When Al2Si2O7 (Fdd2) is calculated with DFT-HSE06, the ΔE_f is -2.97 eV atom⁻¹. Experimentally, Al2Si2O7 (metakaolinite) has a formation enthalpy of -792.7 kcal/mol, or -3.125 eV/atom (298 K). We ran DFT-r2SCAN on TeO₃ (Pnna) and found that its effective mass of electrons is 0.45 m0. When Al₃Ga₈La₃ (Immm) is calculated with DFT-r2SCAN, the Fermi-level density of states is 0.27 per eV per atom. When Fe4Co5 (I4/mmm) is calculated with DFT-r2SCAN, the ΔE_f is -0.20 eV atom⁻¹. We ran r²SCAN+rVV10 on ScMnLa₂Se₆ (P2₁/c) and found that its calculated energy gap is 0.00 eV. We ran DFT-r2SCAN on Re₂Ba₃LiO₉ (P3̄m1) and found that its ΔE_f is -2.50 eV atom⁻¹. When Ca₃Sr₂Ba (110) (P4/mmm) (slab thickness = 6.5 Å) is calculated with DFT-r2SCAN, the calculated energy gap is 0.00 eV. We ran MS1 on a neutral v_Mo center in MoV₅ (P3̄m1) (periodic cell with 36 atoms) and found that its average DOS within approximately ±0.4 eV of the Fermi level is 1.426 states/eV per atom. When CoK₂Cl₄ (P2₁/c) is calculated with r²SCAN+U+rVV10, the elastic constant C46 is -1.2 GPa. When SrCl₂·6H₂O (P321) is calculated with r²SCAN+rVV10 shifted to the HSE06 gap, the ordinary refractive index at 589 nm is 1.58 and the refractive index n_c at 589 nm is 1.53. When it is measured, the refractive index is 1.5356 (trigonal, at 589 nm, in the basal plane) and the refractive index is 1.4856 (trigonal, at 589 nm, along c). When Fe₄VTi₃ (P4/mmm) is calculated with DFT-PBEsol, the average DOS within approximately ±0.2 eV of the Fermi level is 0.688 states/eV per atom, the spin polarization near the Fermi level is 41.91 %, the isotropic shear modulus μ (Hill approximation) is 92.95 GPa, the VRH-averaged elastic modulus E is 243.9 GPa, the elastic modulus C11 is 379.3 GPa and the elastic modulus C12 is 133.6 GPa. When a random alloy of Y3Ga0.25Al0.75C (Pm-3m) is calculated with DFT-r2SCAN, the mean atomic volume is 23.2 A^3/atom. We ran DFT-HSE06 on Zn₅PbS₄Te₂ (Cm) and found that its ⟨d⟩ from the Pb site to its 4 NNs is 2.805 Å. When Ca₅Se₄S (001) (Immm) (a half-occupied layer of CaSe termination above CaSe, CaSe and CaSe, from the bulk band edges) is calculated with DFT-HSE06, the surface electron affinity χ is 2.31 eV. We ran DFT-r2SCAN on KZn₂BO₃F₂ (R32) and found that its magnetic moment is 0.00 μB/atom. We ran r²SCAN+rVV10 on BiLiSe₂ (0001) (R3̄m) and found that its surface energy is 0.41 J m⁻². When SiOF2 (P21) is calculated with r²SCAN+rVV10, the effective mass of electrons is 0.58 m0. We ran DFT-r2SCAN on Rh₂S₃ (R3̄c) and found that its effective mass of electrons in the (001) plane is 1.8 m0 and its electron effective mass m_e* along the c direction is 0.85 m0. When Sc on Hf's site next to Si on Hf's site in HfO2 (Pca21) is calculated with DFT-r2SCAN, the acceptor ionization energy (0/-) is 0.46 eV, the E(-/2-) - E_VBM is 4.17 eV and the E(2-/3-) - E_VBM is 4.56 eV. When Pt₉Ta₂Sc (P4/mmm) is calculated with DFT-r2SCAN, the real relative permittivity (n² − k²) at 633 nm is 20 and the ε″(633 nm) is 28. We ran DFT-r2SCAN on PdNi₄Se₈ (C2/m) and found that its nearest-neighbour Ni–Se distance is 2.36 Å and its nearest-neighbour Pd–Se distance is 2.59 Å. We ran r²SCAN+rVV10 on In₅I₆ (C2/m) and found that its avg. Bader charge (In) is 0.67 e and its avg. Bader charge (I) is -0.56 e. When MgCr₂Sb₂P₄O₁₆ (P1̄) is calculated with r²SCAN+U, the magnetic polarization J is 0.27 T. When TlGaUBr6 (P-31c) is calculated with r²SCAN+U, the effective mass of electrons is 26.00 m0. We ran DFT-r2SCAN on PtCuAg2 (P4mm) and found that its rigidity modulus is 44.3 GPa, its Young's modulus is 121 GPa, its Poisson ratio is 0.36, its calculated density is 12.9 g/cm^3, its bulk modulus under hydrostatic loading is 144 GPa and its A^U is 1.5. We ran r²SCAN+rVV10 on RbYbGaTe3 (Cmcm) and found that its ytterbium site moment is 0.22 μB. We ran r²SCAN+U on MnLaSbO₆ (0001) (P312) (a half-occupied layer of La termination above 3 O) and found that its surface energy is 1.40 J m⁻². When Ti₂₅Hf₈Si₁₅ (I422) is calculated with DFT-r2SCAN, the bulk modulus B is 143 GPa. When GeMoO₄ (100) (I4₁md) is calculated with DFT-r2SCAN, the work function is 5.12 eV. When a PtGe(101)/PtSi(101) stack, coincidence cell 3 is calculated with r²SCAN+rVV10, the work of separation (WoS) is 3.26 J m⁻², the shortest nearest-neighbour distance across the interface is 2.40 Å and the ΔΦ (PtGe relative to PtSi) is -0.123 eV. When Mg4Zn3HgAs4 (P1) is calculated with DFT-HSE06, the calculated energy gap is 0.43 eV. When a self-trapped electron in Ba3SnP3 (P21/c) is calculated with r²SCAN+rVV10 (remark: no self-trapped carrier was found), the polaron self-trapping energy is 0.00 eV.